alpha-GaN, complex formed by carbon at the nitrogen position and the lithium interstitial (C_{N}–Li_{i}) / HSE06 (remark: the host may rearrange around C_N(+3)) / pairing energy for Fermi level at the valence band maximum (positive means attraction) -0.13 eV
tetragonal Mn2FeSnN (P4/mmm) / r²SCAN / zz component of the Sn electric-field-gradient tensor in its principal axis system 5.60 ×10²¹ V/m² / Sn-site field-gradient asymmetry parameter 0.45 / zz component of the N electric-field-gradient tensor in its principal axis system -0.65 ×10²¹ V/m² / N-site field-gradient asymmetry parameter 0.50 / modulus of the nitrogen nuclear quadrupole coupling e²Qq/h 0.321 MHz / highest N NQR frequency 0.280 MHz
amorphous Se0.37S0.35Ge0.28 / r2SCAN+rVV10 (remark: a learned potential made the glass) / electronic contribution to the dielectric constant 5.14 / static dielectric constant (electronic + ionic) 6.89
trigonal Y2AlF9 (P-3m1), (0001)-oriented surface, outermost layer a half layer of F, subsurface Al, from the bulk band edges / HSE06 / conduction band minimum below the vacuum level 3.23 eV
rhombohedral Np2O4F (R-3m) / r²SCAN / computed band gap 0.00 eV
orthorhombic VW2B4 (Immm) / r²SCAN / unscreened Drude plasma frequency ħω_p 4.88 eV / lowest bare plasma energy over all polarisations 4.24 eV / plasmonic FOM (−Re ε/Im ε) at 633 nm 0.47 / total solar absorptance of an opaque surface 34 % / T_vis of a 10 nm film 24 % / width of the energy range where the principal components of Re ε differ in sign 0.00 eV
orthorhombic Sc5Pd6Cu (Immm) / r²SCAN / avg. Bader vol. (Sc) 10.5 Å^3 / avg. Bader vol. (Pd) 22.8 Å^3 / avg. Bader vol. (Cu) 15.0 Å^3
triclinic V6Si2O13 (P-1) / r2SCAN+U / atomic volume 11.3 Å³/atom
rhombohedral Y2GeBr2 (R-3m) / r2SCAN+rVV10 / E above hull 0.0 meV/atom / cohesive energy of the solid 4.84 eV per atom / D_calc 4.75 g/cm^3
monoclinic YThB5 (P2_1/c), (111)-oriented surface / r²SCAN / WF 2.60 eV
perovskite NaMgH3, holes in the valence band / HSE06 + SOC / (PF/τ)_max (300 K, abs(S) ≥ 100 μV/K) 5.3 ×10¹⁰ W/(m K² s)
MnZrS4 (P2/m) / r2SCAN+rVV10 / elastic tensor component C11 129 GPa / elastic tensor component C12 23.2 GPa / elastic tensor component C13 11.8 GPa / elastic tensor component C22 145 GPa / elastic tensor component C23 11.2 GPa / elastic tensor component C33 35.5 GPa